DFT results

[r2SCAN, harmonic, at constant volume] Hf5As4 in P63/mcm: harmonic heat capacity CV at 298 K (r2SCAN) = 215.1 J/(mol K)
[r2SCAN+rVV10] Bi2La4AsTe in P2/m, No. 10: energy above the hull (EAH) = 31 meV atom⁻¹, cohesive energy of the solid = 5.03 eV/atom, total DOS at the Fermi energy = 0.30 per eV per atom, Sommerfeld parameter γ from the bare DOS at EF = 5.68 mJ/(mol K²), calculated density = 7.21 g cm⁻³, SOC-corrected formation energy = -1.572 eV/atom
[DFT-r2SCAN] LiRuO4 in Cmcm: energy above the hull (EAH) = 73 meV atom⁻¹, cohesive energy of the solid = 4.37 eV/atom, total DOS at the Fermi energy = 0.64 per eV per atom, Sommerfeld parameter γ from the bare DOS at EF = 9.06 mJ/(mol K²), calculated density = 3.74 g cm⁻³
[DFT-r2SCAN] Li2Ba2PtO6 in R-3m: energy above the hull (EAH) = 54 meV atom⁻¹, cohesive energy of the solid = 4.59 eV/atom, total DOS at the Fermi energy = 0.35 per eV per atom, Sommerfeld parameter γ from the bare DOS at EF = 9.0 mJ/(mol K²), calculated density = 6.59 g cm⁻³, SOC-corrected formation energy = -1.886 eV/atom
[PBEsol+DMFT] TaTiO4 in P2/c, No. 13: Sommerfeld coefficient = 42.420 mJ/(mol K²)
[DFT-r2SCAN] Zr3HfO8 in I-42m, No. 121: CV at 50 K = 34 J/(mol K), CV at 100 K = 91 J/(mol K), CV at 200 K = 178 J/(mol K), CV at 298 K = 227 J/(mol K), CV at 600 K = 276 J/(mol K), CV at 1000 K = 290 J/(mol K)
[r2SCAN+rVV10] AuSbSe in Cm, No. 8: CV at 50 K = 36.0 J/(mol K), CV at 100 K = 58.8 J/(mol K), CV at 200 K = 70.2 J/(mol K), CV at 298 K = 72.6 J/(mol K), CV at 600 K = 74.4 J/(mol K), CV at 1000 K = 74.7 J/(mol K)
[PBEsol+DMFT] PdPtFe2Ge2 in P4mm, No. 99: Sommerfeld coefficient = 161.16 mJ/(mol K²)
[DFT-r2SCAN] CaBa2B18 in P4/mmm, No. 123: energy above the hull (EAH) = 5 meV atom⁻¹, cohesive energy of the solid = 6.09 eV/atom, total DOS at the Fermi energy = 0.012 per eV per atom, Sommerfeld parameter γ from the bare DOS at EF = 0.6 mJ/(mol K²), calculated density = 3.74 g cm⁻³
[DFT-r2SCAN] TaAl3Sr3Si2O14 in P321, No. 150: phonon entropy at 50 K = 28 J/(mol K), phonon entropy at 100 K = 104 J/(mol K), phonon entropy at 200 K = 267 J/(mol K), phonon entropy at 298 K = 409 J/(mol K), phonon entropy at 600 K = 731 J/(mol K), phonon entropy at 1000 K = 1003 J/(mol K)
[DFT-r2SCAN] RhPr2LiO6 in P21/c, No. 14: energy above the hull (EAH) = 0.0 meV atom⁻¹, total DOS at the Fermi energy = 0.12 per eV per atom, Sommerfeld parameter γ from the bare DOS at EF = 2.7 mJ/(mol K²), calculated density = 6.73 g cm⁻³, net non-4f magnetic moment = 2 μB per formula unit
[PBEsol+DMFT] NiCo5Rh4 in P-6m2, No. 187: Sommerfeld coefficient = 138.6 mJ/(mol K²)
[r2SCAN+rVV10] Sn2Cu2Ca3P4 in P-3m1, No. 164: energy above the hull (EAH) = 10 meV atom⁻¹, cohesive energy of the solid = 4.09 eV/atom, total DOS at the Fermi energy = 0.04 per eV per atom, Sommerfeld parameter γ from the bare DOS at EF = 1.1 mJ/(mol K²), calculated density = 4.25 g cm⁻³, SOC-corrected formation energy = -0.810 eV/atom
[r2SCAN+rVV10] BaCuS3 in P21: CV at 50 K = 40.0 J/(mol K), CV at 100 K = 76.5 J/(mol K), CV at 200 K = 105.5 J/(mol K), CV at 298 K = 115.0 J/(mol K), CV at 600 K = 122.0 J/(mol K), CV at 1000 K = 124.0 J/(mol K)
[DFT-r2SCAN] LaFeSi2 in Cmcm: CV at 50 K = 20.0 J/(mol K), CV at 100 K = 51.6 J/(mol K), CV at 200 K = 80.8 J/(mol K), CV at 298 K = 90.4 J/(mol K), CV at 600 K = 97.2 J/(mol K), CV at 1000 K = 98.8 J/(mol K)
[DFT-r2SCAN] MnVB in P-62m, No. 189: energy above the hull (EAH) = 69 meV atom⁻¹, cohesive energy of the solid = 5.24 eV/atom, total DOS at the Fermi energy = 0.28 per eV per atom, Sommerfeld parameter γ from the bare DOS at EF = 2.01 mJ/(mol K²), calculated density = 6.85 g cm⁻³
[DFT-r2SCAN] Pt2BaAs2 in C2/m, No. 12: energy above the hull (EAH) = 59 meV atom⁻¹, cohesive energy of the solid = 4.68 eV/atom, total DOS at the Fermi energy = 0.06 per eV per atom, Sommerfeld parameter γ from the bare DOS at EF = 0.70 mJ/(mol K²), calculated density = 9.29 g cm⁻³, SOC-corrected formation energy = -0.826 eV/atom
[DFT-r2SCAN] GaFe6Ti in Cmmm, No. 65: energy above the hull (EAH) = 33 meV atom⁻¹, cohesive energy of the solid = 4.56 eV/atom, total DOS at the Fermi energy = 0.40 per eV per atom, Sommerfeld parameter γ from the bare DOS at EF = 7.52 mJ/(mol K²), calculated density = 7.58 g cm⁻³
[PBEsol+DMFT] NiRuY2 in P4/mmm, No. 123, (110) face, 4.7 Å thick film: Sommerfeld coefficient = 7.592 mJ/(mol K²)
[PBEsol+DMFT] Fe2YGeP in I4mm, No. 107: Sommerfeld coefficient = 8.015 mJ/(mol K²)
[r2SCAN+rVV10] SnH5C2PO3 in Cc, No. 9: CV at 50 K = 36 J/(mol K), CV at 100 K = 70 J/(mol K), CV at 200 K = 112 J/(mol K), CV at 298 K = 140 J/(mol K), CV at 600 K = 203 J/(mol K), CV at 1000 K = 242 J/(mol K)
[DFT-r2SCAN] SnNiY2 in P21/m, No. 11: energy above the hull (EAH) = 74 meV atom⁻¹, cohesive energy of the solid = 4.66 eV/atom, total DOS at the Fermi energy = 0.36 per eV per atom, Sommerfeld parameter γ from the bare DOS at EF = 3.40 mJ/(mol K²), calculated density = 6.11 g cm⁻³, SOC-corrected formation energy = -0.622 eV/atom
[DFT-r2SCAN] Hg2Ca in P6/mmm, No. 191: phonon entropy at 50 K = 37.8 J/(mol K), phonon entropy at 100 K = 76.5 J/(mol K), phonon entropy at 200 K = 123.9 J/(mol K), phonon entropy at 298 K = 153.0 J/(mol K), phonon entropy at 600 K = 204.9 J/(mol K), phonon entropy at 1000 K = 243.0 J/(mol K)
[r2SCAN, quasi-harmonic to first order, at constant pressure, with the electrons' part, if any] MAX-phase GaV2C: CP (r²SCAN, T = 300 K) = 80.8 J/(mol K)
[PBEsol+DMFT] YFe2BSi in I4mm: Sommerfeld coefficient = 47.770 mJ/(mol K²)
[DFT-r2SCAN] TiZn3 in Pmmn: energy above the hull (EAH) = 62 meV atom⁻¹, cohesive energy of the solid = 2.44 eV/atom, total DOS at the Fermi energy = 0.56 per eV per atom, Sommerfeld parameter γ from the bare DOS at EF = 5.32 mJ/(mol K²), calculated density = 6.86 g cm⁻³
[DFT-r2SCAN] Bi2Mn2Ca in P21/m, No. 11: phonon entropy at 50 K = 41.5 J/(mol K), phonon entropy at 100 K = 97.5 J/(mol K), phonon entropy at 200 K = 173.5 J/(mol K), phonon entropy at 298 K = 221.0 J/(mol K), phonon entropy at 600 K = 307.0 J/(mol K), phonon entropy at 1000 K = 370.0 J/(mol K)
[DFT-r2SCAN] Ho3PrS6 in P21/m, No. 11: phonon entropy at 50 K = 34 J/(mol K), phonon entropy at 100 K = 106 J/(mol K), phonon entropy at 200 K = 232 J/(mol K), phonon entropy at 298 K = 321 J/(mol K), phonon entropy at 600 K = 488 J/(mol K), phonon entropy at 1000 K = 614 J/(mol K)
[PBEsol+DMFT at 600 K with a fixed double counting] Ti2GaN in P63/mmc: magnetic-ion share of the DMFT DOS at the gap edge where that share is smaller (0 if gapless or if a wide band sets the gap) = 0.00 %, electronic heat capacity coefficient by DMFT = 5.00 mJ/(mol K²)
[r2SCAN+rVV10] MnCrS4 in P2/m: energy above the hull (EAH) = 71 meV atom⁻¹, cohesive energy of the solid = 4.03 eV/atom, total DOS at the Fermi energy = 0.35 per eV per atom, Sommerfeld parameter γ from the bare DOS at EF = 4.98 mJ/(mol K²), calculated density = 3.58 g cm⁻³
[a learned potential, harmonic, on a structure that the potential relaxed and DFT didn't] GaIn3O6 in R-3, No. 148: MLIP ratio of the top to the bottom of the first phonon gap (1 if gapless) = 1.01, vibrational zero-point energy calculated with a machine learning force field = 65.5 meV atom⁻¹, vibrational entropy at 298 K by a learned potential = 189 J/(mol K)
[DFT-r2SCAN] Sn2Au9La3 in Immm, No. 71: energy above the hull (EAH) = 60 meV atom⁻¹, cohesive energy of the solid = 4.15 eV/atom, total DOS at the Fermi energy = 0.46 per eV per atom, Sommerfeld parameter γ from the bare DOS at EF = 15.1 mJ/(mol K²), calculated density = 12.75 g cm⁻³, SOC-corrected formation energy = -0.658 eV/atom